## PrAs2 (P21/c)
r²SCAN results
remark: without LO-TO splitting
highest-frequency Γ mode without LO–TO splitting: 231 cm-1

## RbKHgP (P63mc)
HISS results
remark: without LO-TO splitting
highest-frequency Γ mode without LO–TO splitting: 139 cm-1

## TiMg6O8 (#225), +0.75% uniaxial strain along [001]
GGA-PBEsol results
remark: without LO-TO splitting
highest-frequency Γ mode without LO–TO splitting: 649 cm-1

## InCu2Rh (#123)
SevenNet-l3i5 (machine-learned potential) results
remark: without LO-TO splitting
highest-frequency Γ mode without LO–TO splitting: 197 cm-1

## AuSbTe2 (#65)
r²SCAN results
remark: without LO-TO splitting
highest-frequency Γ mode without LO–TO splitting: 158 cm-1

## Fe3TiSn2P6O24 (#146)
r2SCAN+U results
remark: without LO-TO splitting
highest-frequency Γ mode without LO–TO splitting: 1212 cm-1

## RbMgBi (P4/nmm), -0.75% biaxial strain in the (110) plane
GGA-PBEsol results
remark: without LO-TO splitting
highest-frequency Γ mode without LO–TO splitting: 244 cm-1

## GaSn2CuO4 (#12), +3% uniaxial strain along [001], other dimensions held
HSE results
remark: without LO-TO splitting
highest-frequency Γ mode without LO–TO splitting: 627 cm-1